DFT results

When the half-Heusler NiSbTb(100) surface (TbSb-terminated, with Ni beneath, from the bulk band edges) is calculated with r²SCAN (remark: 4f levels left out), the valence band maximum below the vacuum level is 3.48 eV.